Calculated properties

At the DFT (r2SCAN) level, KI3Br2 in P21/m shows a calculated least direct gap of 1.94 eV.
At the HSE06+D3 level, PbBeF4 (lead beryllium fluoride) in P21 shows a calculated least direct gap of 7.02 eV, a density of 6.18 g/cm³ and an energy above competing phases of 30 meV/atom.
At the HSEsol level, RbAlTeS in Cc shows a calculated least direct gap of 3.73 eV, a density of 3.41 g/cm³ and an energy above competing phases of 17 meV/atom.
At the hybrid DFT (HSE06) level, Ba2AcBiO6 (barium actinium bismuth oxide) in Pc shows a calculated least direct gap of 3.84 eV.
At the r2SCAN+U+rVV10 level, KCr(C2O4)2·2H2O in C2/m shows a calculated least direct gap of 3.74 eV.
According to hybrid DFT (HSE06), CdPt3O6 (cadmium platinum oxide) in Cmmm has a calculated least direct gap of 1.24 eV, a density of 11.39 g/cm³ and an energy above competing phases of -58 meV/atom.
At the hybrid DFT (HSE06) level, Ra3PdSe5 (radium palladium selenide) in P21/m shows a calculated least direct gap of 1.69 eV.
At the hybrid DFT (HSE06) level, AgCd(NO2)3 in R3 shows a calculated least direct gap of 4.43 eV.